Task: estimate the a model fitted to full electron-phonon transport (PBEsol, on bands fitted to HSE06's) result for Se2 Te1 Y2 [Immm, #71] (remark: not converged).
Answer: peak directionally averaged thermoelectric power factor for electrons, predicted by a model fit to full matrix elements 4.2 μW/(cm K²)